orthorhombic Cu$_4$Zr$_2$ScSi$_4$ in #71 by DFT-r2SCAN => reflectance (450 nm) 51 %, reflectance (550 nm) 50 %, reflectance (633 nm) 51 %, reflectance (650 nm) 51 %
SrCu2SiS4 in I-42m by DFT-r2SCAN => energy above hull 31 meV/atom, cohesive energy 4.29 eV/atom, density 3.90 g/cm³ [experiment: SrCu2SiS4 (phase not stated): density 3.825 g/cm³ (X-ray density, trigonal)]
hexagonal Sc$_4$InC$_2$Bi in #187 by DFT-r2SCAN => shear modulus 58.4 GPa, Young's modulus 145 GPa, Poisson ratio 0.24, density 5.86 g/cm³, hydrostatic bulk modulus 93.5 GPa, universal anisotropy index 0.18
orthorhombic Pd$_3$Ti$_2$Sc in #65 by DFT-r2SCAN => states at the Fermi level 0.82 per eV per atom